| formula | space group | method | result |
|---|---|---|---|
| ZnIn2GeO6 | R3 | DFT-r2SCAN | Fröhlich α (electrons) 1.12; polaron binding energy for electrons 75 meV; polaron-renormalized electron effective mass 0.27 m0; hole–LO-phonon Fröhlich coupling α_h 3.87; binding energy E_pol of a hole polaron 269 meV; hole effective mass including the polaron correction 6.1 m0 |
| YSbS3 | P21/m | r2SCAN+rVV10 and r2SCAN | Fröhlich α (electrons) 1.52; polaron binding energy for electrons 51 meV; hole–LO-phonon Fröhlich coupling α_h 1.27; binding energy E_pol of a hole polaron 42 meV; hole effective mass including the polaron correction 0.91 m0; effective longitudinal optical phonon frequency 32 meV |
| Ba3BiN | P63/mmc | r2SCAN+rVV10 and r2SCAN | Fröhlich α (electrons) 1.17; polaron binding energy for electrons 29 meV; polaron-renormalized electron effective mass 0.48 m0; hole–LO-phonon Fröhlich coupling α_h 0.913; binding energy E_pol of a hole polaron 22 meV; hole effective mass including the polaron correction 0.29 m0 |
| Ba2SiTe2S2 | P21/m | r2SCAN+rVV10 and r2SCAN | Fröhlich α (electrons) 1.95; polaron binding energy for electrons 40 meV; polaron-renormalized electron effective mass 0.89 m0; hole–LO-phonon Fröhlich coupling α_h 1.98; binding energy E_pol of a hole polaron 42 meV; hole effective mass including the polaron correction 0.99 m0 |